Computed values

We ran r2SCAN+rVV10 shifted to the HSE06 gap on CsMnNpS3 (P2_1/m) and found that its refractive index at 589 nm (along b) is 2.50, its refractive index at 589 nm (at 33° from a) is 2.18 and its refractive index at 589 nm (at 52° from c) is 3.31. We ran r2SCAN shifted to the HSE06 gap on LiZnBO3 (P-1) and found that its refractive index at 589 nm (at 41° from c) is 1.64, its refractive index at 589 nm (at 28° from a) is 1.70 and its refractive index at 589 nm (at 48° from b) is 1.71. When NdErO2(CN2) (P3m1) is calculated with r2SCAN shifted to the HSE06 gap, the refractive index at 589 nm (across c) is 1.88 and the refractive index at 589 nm (along c) is 2.22. When AgBiSnSe3 (P2_1/m) is calculated with r2SCAN+rVV10 shifted to the HSE06 gap, the refractive index at 589 nm (at 32° from c) is 4.50, the refractive index at 589 nm (at 21° from a) is 6.03 and the refractive index at 589 nm (along b) is 6.25. We ran r2SCAN shifted to the HSE06 gap on Cs2Bi2Al2O7 (P-3m1) and found that its refractive index at 589 nm (across c) is 1.86 and its refractive index at 589 nm (along c) is 1.81. When CsBaNbSe4 (P21/m) is calculated with r2SCAN+rVV10 shifted to the HSE06 gap, the refractive index at 589 nm (at 34° from c) is 2.46, the refractive index at 589 nm (along b) is 2.60 and the refractive index at 589 nm (at 14° from a) is 2.62. We ran r2SCAN+rVV10 shifted to the HSE06 gap on PtP2Br8 (C2/m) and found that its refractive index at 589 nm (along b) is 2.02, its refractive index at 589 nm (perpendicular to the ab plane) is 2.12 and its refractive index at 589 nm (along a) is 2.31. When AgInF4 (Cmmm) is calculated with r2SCAN shifted to the HSE06 gap, the refractive index at 589 nm (along a) is 1.59, the refractive index at 589 nm (along b) is 1.54 and the refractive index at 589 nm (along c) is 1.58. When KCoC4O4 (C2/c) is calculated with r2SCAN shifted to the HSE06 gap, the refractive index at 589 nm (at 12° from c) is 1.79, the refractive index at 589 nm (at 48° from a) is 1.80 and the refractive index at 589 nm (along b) is 1.89. We ran r2SCAN+U shifted to the HSE06 gap on Al2VO5 (Cmcm) and found that its refractive index at 589 nm (along a) is 2.05, its refractive index at 589 nm (along b) is 2.01 and its refractive index at 589 nm (along c) is 2.06. When BaCrV2O8 (P-3m1) is calculated with r2SCAN+U shifted to the HSE06 gap, the refractive index at 589 nm (across c) is 2.20 and the refractive index at 589 nm (along c) is 2.27. When MgInGaSe4 (I-4) is calculated with r2SCAN+rVV10 shifted to the HSE06 gap, the refractive index at 589 nm (across c) is 2.60 and the refractive index at 589 nm (along c) is 2.61. When Tl2CdFeCl6 (P4mm) is calculated with r2SCAN+U+rVV10 shifted to the HSE06 gap, the refractive index at 589 nm (across c) is 2.06 and the refractive index at 589 nm (along c) is 2.08. When Rb2CaH4 (I4/mmm) is calculated with r2SCAN shifted to the HSE06 gap, the refractive index at 589 nm (across c) is 1.69 and the refractive index at 589 nm (along c) is 1.68. When C26H22N4O2 (P-1) is calculated with r2SCAN+rVV10 shifted to the HSE06 gap, the refractive index at 589 nm (at 34° from b) is 1.64, the refractive index at 589 nm (at 41° from c) is 1.91 and the refractive index at 589 nm (at 38° from a) is 2.10. When TlBa2ReO6 (R-3) is calculated with r2SCAN shifted to the HSE06 gap, the refractive index at 589 nm (across c) is 2.69 and the refractive index at 589 nm (along c) is 2.71. When TlH2Cl3 (C2/c) is calculated with r2SCAN shifted to the HSE06 gap + SOC, the refractive index at 589 nm (at 40° from c) is 1.78, the refractive index at 589 nm (at 17° from a) is 1.90 and the refractive index at 589 nm (along b) is 1.90. When K3ScTa2O8 (P-3m1) is calculated with r2SCAN shifted to the HSE06 gap, the refractive index at 589 nm (across c) is 1.78 and the refractive index at 589 nm (along c) is 1.84. When C15H10ClFO (P-1) is calculated with r2SCAN+rVV10 shifted to the HSE06 gap, the refractive index at 589 nm (at 23° from b) is 1.59, the refractive index at 589 nm (at 22° from a) is 1.95 and the refractive index at 589 nm (at 38° from c) is 2.48. When NaLi2US4 (I-4m2) is calculated with r2SCAN shifted to the HSE06 gap, the refractive index at 589 nm (across c) is 2.63 and the refractive index at 589 nm (along c) is 2.74. We ran r2SCAN+U+rVV10 shifted to the HSE06 gap on K4Mn3Cl10 (I4/mmm) and found that its refractive index at 589 nm (across c) is 1.73 and its refractive index at 589 nm (along c) is 1.72. We ran r2SCAN+rVV10 shifted to the HSE06 gap on ZnPtCl6 (C2) and found that its refractive index at 589 nm (nearly perpendicular to the ab plane) is 2.14, its refractive index at 589 nm (at 8° from a) is 2.21 and its refractive index at 589 nm (along b) is 2.22. When Sr2ScSb2 (Ibam) is calculated with r2SCAN+rVV10 shifted to the HSE06 gap, the refractive index at 589 nm (along a) is 3.10, the refractive index at 589 nm (along b) is 3.09 and the refractive index at 589 nm (along c) is 3.34. When rubidium iron molybdate (P-3) is calculated with r2SCAN+U shifted to the HSE06 gap, the refractive index at 589 nm (across c) is 1.96 and the refractive index at 589 nm (along c) is 1.98.